- a-Ho0.7Ta0.3O1.8–4H-SiC interface: r²SCAN (remark: a learned potential made the glass) insulator mass density ρ 8.440 g/cm³, ε∞ of the gate dielectric 3.940
- a-Zr0.7Al0.3O1.85–GaN interface: r²SCAN (remark: a learned potential made the glass) insulator mass density ρ 4.71 g/cm³, ε∞ of the gate dielectric 4.06
- a-GaScO3–4H-SiC interface: r²SCAN (remark: a learned potential made the glass) insulator mass density ρ 4.234 g/cm³, ε∞ of the gate dielectric 3.668
- amorphous Ca0.8Hf0.2O1.2 on GaN: r²SCAN (remark: a learned potential made the glass) insulator mass density ρ 4.11 g/cm³, ε∞ of the gate dielectric 3.28
- a-P2O5–4H-SiC interface: r²SCAN (remark: a learned potential made the glass) insulator mass density ρ 1.923 g/cm³, ε∞ of the gate dielectric 1.993
- amorphous SiZrO4 on GaN: r²SCAN (remark: a learned potential made the glass) insulator mass density ρ 3.390 g/cm³, ε∞ of the gate dielectric 2.972